Formula; Symmetry; Case; Functional; Remark; Result
fluorite-type CaF2; Fm-3m; interstitial vanadium diffusion, doubly positive, unpaired electrons: 3; r2SCAN meta-GGA; r2SCAN's barrier changed by -0.35 eV from the smaller supercell to the larger, so it may not be converged in the cell's size; migration energy (E_m) for three-dimensional transport 2.42 eV
bixbyite In2O3; -; Vac_In-mediated Mg_In diffusion, net charge -4; HSE06 hybrid DFT; "The guest and the vacancy have formal charges of one sign, so they may repel, and be kept together only by the definition; this method missed its lab check"; migration energy barrier for 3D percolation 1.95 eV
GaN; -; Fe migration by the interstitial mechanism, wurtzite, charge +1, unpaired electrons: 3; RPA+ on r2SCAN's orbitals; this method missed its lab check; (0 0 1) in-plane migration barrier 0.86 eV
thortveitite-type In2Si2O7; -; indium diffusion via vacancies, ion charge: 3, path: the easiest; HSE06 on a learned potential's paths; -; migration barrier 1.95 eV
tetragonal SnO; P4/nmm; Co_i migration, singly positive, unpaired electrons: 2; r2SCAN meta-GGA; -; energy barrier for migration within the (0 0 1) plane 0.58 eV
Zn4TeSe3; P-43m; Zn_i migration, ion charge: 2, path: the easiest; HSE06 on a learned potential's paths; -; migration barrier 0.37 eV
ZnSe; -; Mn_i migration, singly positive, unpaired electrons: 4; HSE06 hybrid DFT; this method missed its lab check; migration energy barrier for 3D percolation 0.41 eV
LuNi4As2; P42/mnm; nickel diffusion via vacancies, path: the easiest; r2SCAN on a learned potential's paths; -; migration barrier 1.04 eV
zinc-blende ZnS; F-43m; W_i migration, net charge 0; r2SCAN meta-GGA; "The program warned of excitonic_instability at the lowest form or on the highest hop, so an electronic state may not be the lowest; At the highest saddle the closed shell isn't the lowest electronic state; If the spin changes on the way, to 4 unpaired electrons, the barrier in r2SCAN could be as low as 0.61 eV; If the spin changes on the way, to 4 unpaired electrons, the barrier in HSE06 could be as low as 0.64 eV; If the spin changes on the way, to 2 unpaired electrons, the barrier in r2SCAN in the smaller cell could be as low as 0.98 eV"; migration energy (E_m) for three-dimensional transport 1.36 eV
AlAs; -; Vac_Al-mediated In_Al diffusion, triply negative; r2SCAN meta-GGA; -; "migration energy (E_m) for three-dimensional transport 1.94 eV; energy of the highest-lying transition state in which the impurity atom moves 1.54 eV"
bixbyite Y2O3; -; Vac_O-mediated F_O diffusion, singly positive; r2SCAN meta-GGA; this method missed its lab check; migration energy barrier for 3D percolation 2.02 eV
CdGaSbS; R3m; Cd migration by the interstitial mechanism, charge: 2, path: the easiest; r2SCAN+rVV10 on a learned potential's paths; -; migration barrier 0.28 eV
YRhZn; Cmcm; yttrium diffusion via vacancies, path: the easiest; r2SCAN on a learned potential's paths; -; migration barrier 1.27 eV
Cu2(PO4)F; C2/c; fluorine diffusion via vacancies, ion charge: -1, path: the easiest; HSE06 on a learned potential's paths; -; migration barrier 0.04 eV
Ga2O3; C2/m; Pt migration by the interstitial mechanism, β-phase, charge +2; r2SCAN meta-GGA; -; "energy barrier for migration along [0 1 0] 1.21 eV; upper-bound estimate of the (2 0 -1) in-plane migration energy barrier 2.22 eV; upper limit on E_mig for 3D diffusion 2.54 eV"
CuAu-ordered InGaP2; P-4m2; In migration by the interstitial mechanism, charge: 3, path: the easiest; r2SCAN on a learned potential's paths; -; migration barrier 0.86 eV